DFT results

compound; space group; system; theory; d_max from Cs to its first coordination shell [Å]; relative volume change [%]
Cs2Ni3P2I2; Fmm2; at 1 GPa; DFT (PBEsol); 3.840; -6.118